[vdW-DF-cx] RbLiO (rubidium lithium oxide) (F-43m): unit cell volume = 221.9 Å³, number of atoms in the cell = 12, volume per atom = 18.49 Å³
[LDA] TiFeCoGe (F-43m): unit cell volume = 184.1 Å³, number of formula units Z = 4, volume per atom = 11.51 Å³